Within r²SCAN, Zr3B4 (space group Immm) is found to have a Zr 4d PDOS per atom integrated over occupied states of 2.9, a normalized first moment of the occupied Zr 4d projected density of states about E_F of -2.29 eV, a B 2p PDOS per atom integrated over occupied states of 2.5 and a normalized first moment of the occupied B 2p projected density of states about E_F of -3.59 eV.

Within HSE06, a random alloy of MgSi0.75Ge0.25P2 (space group I-42d) is found to have a band gap from the valence band maximum to the conduction band edge near k = (0.1, 0, 1) of 2.37 eV.

Within r2SCAN with HSE06 band edges, the point defect V_Se in YCuSe2 (space group P2/m) (crystallographic site 2n, (x, y, z) = (0.26, 0.5, 0.17)) is found to have an E(0/2+) - E_VBM of 0.79 eV and an E_CBM - E(0/2+) of 0.82 eV.

C4H12Cu3Mo2N2O10 (space group P-1) was studied in r2SCAN+U+rVV10, where its abs(C_Q) for Mo equals 3.79 MHz and its maximum molybdenum nuclear quadrupole resonance (NQR) frequency equals 1.12 MHz.

Within r2SCAN, intrinsic part, bands filled at 300 K, HgPt2O6 (space group Pnnm) is found to have a r2SCAN SHC of 209 ħ/e S/cm and a r2SCAN spin Hall conductivity with spin polarization parallel to the spin current of 183 ħ/e S/cm.

Within r2SCAN + SOC, electron carriers in Cu2HgGeSe2S2 (space group Fmm2) (remark: The undoped crystal's own electrons and holes change the coefficient by 10 μV/K or more up to 10¹⁸ per cm³ at 600 K and up to 10¹⁹ at 900 K, and the second set's often at heavier doping and lower temperature too. Those values hang on the gap, and on giving electrons and holes the same relaxation time. r2SCAN usually makes a gap too narrow. HSE06 gives these bands a gap of 0.81 eV) is found to have a maximum power factor per unit relaxation time (PF/τ) for Seebeck magnitudes ≥ 100 μV/K at 300 K of 1.0 ×10¹⁰ W/(m K² s) and a maximum power factor per unit relaxation time (PF/τ) for Seebeck magnitudes ≥ 100 μV/K at 600 K of 5.7 ×10¹⁰ W/(m K² s).

CaB2Te4 (space group Cccm) was studied in HSE06, where its heat of formation equals -0.31 eV per atom.

Within r²SCAN, SrCuN (space group Pnma) is found to have an energy offset between the first and second valence bands of 0.04 eV.

Within HSE06, CaNdAlO4 (space group Cmcm) (remark: 4f levels left out) is found to have a computed band gap E_g of 4.69 eV.

Fe5Ni7 (space group C2/m) was studied in r²SCAN, where its elastic constant C11 equals 248 GPa, its elastic constant C12 equals 191 GPa, its elastic constant C13 equals 146 GPa, its elastic constant C22 equals 239 GPa, its elastic constant C23 equals 184 GPa and its elastic constant C33 equals 243 GPa.

Within r2SCAN+rVV10, a Bi (01-12)/monoclinic BiVO4 (11-1) junction is found to have a shortest film–substrate distance of 2.85 Å and an interface dipole barrier of -0.12 eV.

Within r²SCAN, the (110) surface of InGa2AlO6 (space group C2/c) (remark: about 0.4 eV more on a face of like energy) is found to have a surface electron affinity χ from a semilocal functional of 4.37 eV and a depth of the valence band maximum below the vacuum level in semilocal DFT of 7.12 eV.

NiPSe3(130) surface (space group C2/m) (2 Se termination above Se) was studied in r2SCAN+rVV10, where its Δz of surface Se (positive away from the slab center) equals 0.00 Å.

Within PBEsol, Mg3La3Ir2Au(10-10) surface (space group P-62m) (6.5 Å thick) is found to have an E_surf of 1.07 J m-2.

Within r²SCAN, Al2MoO6 (space group P-31m) is found to have a density ρ of 4.89 g/cm3, an energy above the lowest-energy combination of other phases of 83 meV per atom and a cohesive energy (E_coh) of 6.01 eV per atom.

Within r²SCAN, CeCoSi (space group P4/nmm) is found to have a principal component of the electric field gradient at the cobalt site of -3.50 ×10²¹ V/m², a Co quadrupolar asymmetry parameter η_Q of 0.00, an abs(C_Q) for Co of 35.5 MHz, a maximum cobalt nuclear quadrupole resonance (NQR) frequency of 7.61 MHz, a principal component of the electric field gradient at the silicon site of 0.76 ×10²¹ V/m² and a Si quadrupolar asymmetry parameter η_Q of 0.00.